First-principles data

Ba2(SO4)2·H2O (P31, No. 144), carriers: electrons / hybrid DFT (HSE06) / least vertical distance from the electrons' band to the next, near its edge, in HSE06, up to 5 eV 0.50 eV
Ba2Y2O5 (C2/m), carriers: electrons / hybrid DFT (HSE06) / least vertical distance from the electrons' band to the next, near its edge, in HSE06, up to 5 eV 1.64 eV
Pb6SiO8 (F-43m, No. 216) / hybrid DFT (HSE06) / least vertical distance from the electrons' band to the next, near its edge, in HSE06, up to 5 eV 0.77 eV